Computed values

* BaYAgTe$_3$ (space group #12): r2SCAN+rVV10 energy above hull 62 meV/atom, cohesive energy 4.31 eV/atom, density 6.00 g/cm³, formation energy with spin-orbit coupling -1.423 eV/atom
* CsRb$_4$CuSb$_2$ (space group #166): r2SCAN+rVV10 energy above hull 5 meV/atom, cohesive energy 2.21 eV/atom, density 4.11 g/cm³, formation energy with spin-orbit coupling -0.484 eV/atom
* C$_{16}$H$_{13}$N$_3$O$_3$ (space group #146): r2SCAN+rVV10 energy above hull 235 meV/atom, cohesive energy 5.20 eV/atom, density 1.45 g/cm³
* C$_{18}$H$_{14}$N$_4$OS (space group #4): r2SCAN+rVV10 energy above hull 243 meV/atom, cohesive energy 5.18 eV/atom, density 1.49 g/cm³
* C$_6$H$_4$AgNO$_2$ (space group #14): r2SCAN+rVV10 energy above hull 268 meV/atom, cohesive energy 5.17 eV/atom, density 2.78 g/cm³
* V$_4$O$_5$F$_7$ (space group #1): r2SCAN+U energy above hull 25 meV/atom, density 3.52 g/cm³
* NaCa$_2$ScCl$_8$ (space group #10): r2SCAN+rVV10 energy above hull 23 meV/atom, cohesive energy 4.27 eV/atom, density 2.31 g/cm³
* Rb$_2$KTlF$_6$ (space group #14): DFT (r2SCAN) energy above hull 0.0 meV/atom, cohesive energy 3.63 eV/atom, density 4.49 g/cm³, formation energy with spin-orbit coupling -2.650 eV/atom
* Cs$_2$Mg$_3$NpF$_{12}$ (space group #166): DFT (r2SCAN) energy above hull 30 meV/atom, cohesive energy 4.89 eV/atom, density 4.51 g/cm³, formation energy with spin-orbit coupling -3.699 eV/atom
* Y$_2$CrSbO$_7$ (space group #74): r2SCAN+U energy above hull 0.0 meV/atom, density 5.82 g/cm³, formation energy with spin-orbit coupling -2.964 eV/atom
* LiGaCrO$_4$ (space group #15): r2SCAN+U energy above hull 96 meV/atom, density 4.59 g/cm³
* NaPuBr6 (space group R-3): r2SCAN+U energy above hull 103 meV/atom, density 4.57 g/cm³
* SrLa$_3$Ti$_4$O$_{12}$ (space group #1): r2SCAN+U energy above hull 0.0 meV/atom, density 5.92 g/cm³
* Cu$_5$MnBr$_{12}$ (space group #12): r2SCAN+U+rVV10 energy above hull 14 meV/atom, density 4.87 g/cm³
* Cd(OH)$_2$ (space group #164): r2SCAN+rVV10 energy above hull 0.0 meV/atom, cohesive energy 3.53 eV/atom, density 5.01 g/cm³ [lab value: density = 4.8 g/cm³ (298 K)]
* C13H10ClNO (space group P-1): r2SCAN+rVV10 energy above hull 224 meV/atom, cohesive energy 5.21 eV/atom, density 1.53 g/cm³
* NaCuCdSe$_2$ (space group #13): DFT (r2SCAN) energy above hull 62 meV/atom, cohesive energy 2.93 eV/atom, density 4.94 g/cm³
* CsTlHgTe$_2$ (space group #13): r2SCAN+rVV10 energy above hull 40 meV/atom, cohesive energy 2.36 eV/atom, density 6.78 g/cm³, formation energy with spin-orbit coupling -0.573 eV/atom
* CsGdCdSe$_3$ (space group #63): r2SCAN+rVV10 energy above hull 0.0 meV/atom, cohesive energy 4.01 eV/atom, density 5.63 g/cm³ [lab value: density = 5.621 g/cm³ (orthorhombic, 153 K, X-ray density)]
* Sr2PbCl6 (space group P42/mnm): r2SCAN+rVV10 energy above hull 82 meV/atom, cohesive energy 4.01 eV/atom, density 3.33 g/cm³, formation energy with spin-orbit coupling -2.325 eV/atom
* Ba3Lu2O5S (space group P4/mmm): DFT (r2SCAN) energy above hull 19 meV/atom, cohesive energy 6.11 eV/atom, density 6.86 g/cm³
* Rb$_3$Pb$_2$SnCl$_9$ (space group #164): r2SCAN+rVV10 energy above hull 87 meV/atom, cohesive energy 3.29 eV/atom, density 3.52 g/cm³, formation energy with spin-orbit coupling -1.650 eV/atom
* KWCl6 (space group C2/c): r2SCAN+U+rVV10 energy above hull 0.0 meV/atom, density 3.54 g/cm³
* (C$_4$H$_4$N$_2$)(C$_6$H$_2$O$_2$F$_4$) (space group #2): r2SCAN+rVV10 energy above hull 352 meV/atom, cohesive energy 5.05 eV/atom, density 1.82 g/cm³